First-principles data

Compound & Space group & Method & Result \\
\hline
cubic LiTiNiGa & No. 216 & r2SCAN+rVV10 & unit cell volume 198.7 Å³; number of formula units Z 4 \\
orthorhombic Ba₃Zn₁₁ & No. 71 & r2SCAN & unit-cell volume 636.7 Å³; number of atoms in the cell 28; volume per atom 22.74 Å³ \\
PdAuAg & C2 & PET-MAD-S 1.6 (machine-learned potential) & conventional cell volume (Z = 4) 198.7 Å³; volume per atom 16.56 Å³ \\
tetragonal NiFe₂F₆ & No. 136 & r2SCAN+U & cell volume V (18 atoms) 213.7 Å³ \\
Ti2Mo & I4/mmm & LDA & volume of the conventional unit cell 92.49 Å³; number of formula units Z 2 \\
monoclinic La₂Zn₃In₅ & No. 5 & MACE-MPA-0 (machine-learned potential) & conventional cell volume (Z = 2) 492.4 Å³; volume per atom 24.62 Å³ \\
monoclinic MgCdZn₂Se₄ & No. 8 & SevenNet-0 (machine-learned potential) & cell volume V 416.0 Å³; number of formula units Z 2; volume per atom 26.00 Å³ \\
Co2ZnGa4Si & P2 & r2SCAN+rVV10 & volume of the conventional unit cell (Z = 2) 233.3 Å³; volume per atom 14.58 Å³ \\
triclinic KNa₁₁Rh₆F₃₆ & No. 1 & r2SCAN & volume of the unit cell 705.8 Å³; number of atoms in the cell 54 \\
orthorhombic LiTlSSe & No. 24 & r2SCAN & unit-cell volume 407.3 Å³; number of formula units Z 4 \\
orthorhombic Ga₃AsS₂ & No. 71 & LDA & unit-cell volume (Z = 2) 208.1 Å³ \\
tetragonal SrCoGa & No. 129 & MACE-MPA-0 (machine-learned potential) & conventional cell volume 143.2 Å³; number of formula units Z 2 \\
PdPb4 & Ccce & PET-OMAD-S (machine-learned potential) & volume of the unit cell 541.2 Å³; number of formula units Z 4; volume per atom 27.06 Å³ \\
trigonal TaZr₂W₃C₃ & No. 156 & PET-OMat-S (machine-learned potential) & unit cell volume (9 atoms) 126.8 Å³ \\
cubic Ca₃AlO & No. 221 & LDA & unit cell volume 107.1 Å³; number of formula units Z 1; volume per atom 21.42 Å³ \\
tetragonal AgCdSb₂O₇ & No. 115 & r2SCAN & unit cell volume 543.8 Å³; number of atoms in the cell 44; volume per atom 12.36 Å³ \\